Calculated properties

orthorhombic LaYO3 (110) covered by rhombohedral CaPtF6 (01-12) by r2SCAN+rVV10 with HSE06 band edges → valence band offset ΔEv (positive if lower in LaYO3) -1.90 eV, conduction band offset ΔEc (positive if lower in LaYO3) -3.61 eV
monoclinic AlNbO4 (001) covered by tetragonal ZrO2 (101) by r2SCAN+rVV10 with HSE06 band edges → valence band offset ΔEv (positive if lower in AlNbO4) -0.16 eV, conduction band offset ΔEc (positive if lower in AlNbO4) 0.41 eV